DFT results

## intermetallic Ta₂NbIr in P4₂/mmc
SevenNet-l3i5 (machine-learned potential) results
ΔH_f: -0.38 eV atom⁻¹

## thorium vanadium oxide ThV₂O₆ in C2/m
r2SCAN+U results
CBM effective mass: 5.30 mₑ

## intermetallic Pd₃Ag₂Au in P2₁/m
DFT (r2SCAN) results
ε_1 at 633 nm: -7.2
ε_2 at 633 nm: 16

## InSiTe₃ in C2/m, electrons
HSE06+SOC results
Seebeck coefficient S at T = 900 K and doping concentration 1e+18 cm⁻³: -484 μV K⁻¹
Seebeck coefficient S at T = 900 K and doping concentration 1e+19 cm⁻³: -463 μV K⁻¹
Seebeck coefficient S at T = 900 K and doping concentration 1e+20 cm⁻³: -273 μV K⁻¹
Seebeck coefficient S at T = 900 K and doping concentration 1e+21 cm⁻³: -107 μV K⁻¹